HISS gives RhAg₄ [#87] (uniaxial [001] strain of +2.4%) (remark: without LO-TO splitting) a maximum zone-center phonon frequency (no LO-TO splitting) of 169 1/cm.

r2SCAN+U predicts that Mg₂InMoO₆ [#1] (remark: without LO-TO splitting) has a maximum zone-center phonon frequency (no LO-TO splitting) of 753 1/cm.